Calculated properties

MnFe2Si (space group Fm-3m) (+3% biaxial strain in the (001) plane, other dimensions held) was studied in GGA-PBEsol, where its density of states N(E) averaged over approximately E_F ± 0.2 eV equals 0.968 states/eV per atom, its average v_F equals 1.342 10⁵ m/s, its spin polarization ratio near the Fermi energy equals 95.65 %, its maximum local spin moment equals 2.471 Bohr magnetons, its strain energy per atom equals 28.65 meV/atom and its average in-plane stress (σ_xx + σ_yy)/2 (tensile > 0) equals 14.00 GPa.
Within r²SCAN, tetragonal Cd2 Ge1 Sc1 (space group P4/mmm) is found to have a density of states N(E) averaged over approximately E_F ± 0.2 eV of 0.357 states/eV per atom, a direction-averaged Drude plasma frequency of 5.735 eV, an intraband plasma frequency ω_p (E ∥ ab) of 5.934 eV, a Drude plasma energy ħω_p along the c axis of 5.313 eV, a bulk resistivity × MFP, directional mean of 13.45 10⁻¹⁶ Ω m² and a bulk resistivity × MFP, basal plane of 12.76 10⁻¹⁶ Ω m².
Within r²SCAN, orthorhombic Ca1 Co1 In2 (space group Cmcm) is found to have a density of states N(E) averaged over approximately E_F ± 0.2 eV of 0.759 states/eV per atom.
Within r²SCAN, monoclinic C3 Ge1 Si4 (space group Pm) (+3.6% shear, axes [100] and [010]) is found to have a density of states N(E) averaged over approximately E_F ± 0.2 eV of 0.093 states/eV per atom, a strain energy per atom of 5.369 meV/atom and a shear stress τ of 3.795 GPa.